We ran r2SCAN+U+rVV10 on Br8Mn3V in R-3m and found that its hole mass (in the ab plane) is 5.8 m_e.

We ran DFT (r2SCAN) on Ca3Ir4Al7 in C2/m (remark: metallic, and in good metals electrons carry most of the heat) and found that its bulk over shear modulus is 2.36, its longitudinal sound speed is 4.73 km/s, its transverse sound speed is 2.46 km/s, its mean sound speed is 2.76 km/s, its Debye temperature is 312 K and its minimum lattice thermal conductivity is 0.78 W/(m K).

When the (10-10) Cl9Cr2Cs3 surface in P6_3/mmc (a half-occupied layer of Cs termination above Cl) is calculated with r2SCAN+U+rVV10, the tensile surface stress averaged over directions is 0.1 N/m.

When BIrMgNi2 in P4/mmm is calculated with DFT (r2SCAN), the shear modulus is 92.6 GPa, the Young's modulus is 239 GPa, the Poisson ratio is 0.29, the density is 9.51 g/cm³, the hydrostatic bulk modulus is 187 GPa and the universal anisotropy index is 1.1.

When AlAsMg2N4 in P1 is calculated with DFT (r2SCAN), the volume is 11.5 Å³ per atom.

We ran hybrid DFT (HSE06) on niobium on the lanthanum site in scheelite LaNbO4 and found that its transition level above valence band (+2/+1) is 2.94 eV, its transition level below conduction band (+2/+1) is 2.83 eV, its transition level above valence band (+1/0) is 4.12 eV and its transition level below conduction band (+1/0) is 1.66 eV.

We ran DFT-PBEsol on AlCu5Nb2 in Pmmm and found that its volume is 13.7 Å³ per atom.

We ran DFT (r2SCAN) on CaCu2Ge2Mg in P-3m1 and found that its mean Bader basin volume (Ca) is 14.1 Å³, its mean Bader basin volume (Mg) is 5.6 Å³, its mean Bader basin volume (Cu) is 17.9 Å³ and its mean Bader basin volume (Ge) is 25.4 Å³.

We ran r2SCAN+SOC on svyatoslavite (Al2CaO8Si2) and found that its valence spin splitting is 0.00 meV and its conduction spin splitting is 0.00 meV.

We ran r2SCAN+rVV10 on C14H13F3O5 in P-1 and found that its calculated band gap is 4.11 eV.

We ran r2SCAN+SOC on holes in RbNdTa2O7 in P4/mmm and found that its highest power factor over relaxation time (300 K) is 12 ×10¹⁰ W/(m K² s), its highest power factor over relaxation time (600 K) is 35 ×10¹⁰ W/(m K² s) and its highest power factor over relaxation time (900 K) is 46 ×10¹⁰ W/(m K² s).

We ran DFT (r2SCAN) on Ba4Cu3In in Pmm2 and found that its plasma frequency is 2.48 eV, its rms Fermi velocity is 2.85 ×10⁵ m/s, its resistivity times mean free path is 25.5 ×10⁻¹⁶ Ω m², its lowest plasma frequency is 1.62 eV, its highest plasma frequency is 2.97 eV and its resistivity times mean free path along best axis is 19.8 ×10⁻¹⁶ Ω m².